According to PBEsol, monoclinic Ta5C3N3 (C2/m) has a volume of the conventional unit cell (44 atoms) of 500.3 Å³ and a volume per atom of 11.37 Å³.